Calculated properties

formula  space group  method  result
MoNb<sub>4</sub>  I4/m, No. 87  DFT (r2SCAN)  unit-cell volume 174.7 Å³; number of atoms in the cell 10
Mo<sub>3</sub>Rh  Pm-3n, No. 223  SevenNet-0 (machine-learned potential)  unit cell volume 124.1 Å³; number of formula units Z 2
C<sub>4</sub>Sc<sub>3</sub>  P4/m, No. 83  DFT (r2SCAN)  volume of the conventional unit cell 858.9 Å³; number of atoms in the cell 70
GaGeIn<sub>7</sub>Se<sub>7</sub>  P3m1, No. 156  r2SCAN+rVV10  cell volume 454.1 Å³; number of atoms in the cell 16
CaMn<sub>4</sub>O<sub>8</sub>  C2/m, No. 12  r2SCAN+U  unit cell volume (Z = 2) 339.3 Å³
Br<sub>2</sub>FrTl  R-3m, No. 166  optB86b-vdW  unit cell volume (hexagonal axes, Z = 3) 509.5 Å³; volume per atom 42.46 Å³
YTiPdCu  F-43m  DFT (r2SCAN)  unit cell volume (Z = 4) 293.4 Å³
HfPdIn2  P4/mmm  rev-vdW-DF2  conventional cell volume (Z = 1) 78.81 Å³
Cu<sub>2</sub>S<sub>4</sub>SiZn  Pc, No. 7  DFT (PBEsol)  cell volume 280.8 Å³; number of formula units Z 2; volume per atom 17.55 Å³
SrAlGe  P-6m2  DFT (PBEsol)  cell volume 74.32 Å³; number of atoms in the cell 3
GeSi5C2  R3m  DFT (PBEsol)  cell volume (hexagonal axes) 344.6 Å³; number of atoms in the cell 24; volume per atom 14.36 Å³
AlGa<sub>2</sub>In<sub>3</sub>N<sub>6</sub>  P3m1, No. 156  DFT (PBEsol)  unit cell volume (24 atoms) 317.6 Å³
NaRbS<sub>4</sub>Sc<sub>2</sub>  P-6m2, No. 187  DFT (PBEsol)  unit cell volume 172.9 Å³; number of formula units Z 1
Ca2AuAl7  P-4m2  DFT (r2SCAN)  unit cell volume (Z = 1) 205.0 Å³; volume per atom 20.50 Å³
AlB<sub>4</sub>Mo  P6/mmm, No. 191  hybrid DFT (HSE06)  unit cell volume 51.21 Å³; number of atoms in the cell 6
O<sub>12</sub>WY<sub>6</sub>  R-3, No. 148  MACE-MPA-0 (machine-learned potential)  conventional cell volume (hexagonal axes) 798.5 Å³; number of atoms in the cell 57; volume per atom 14.01 Å³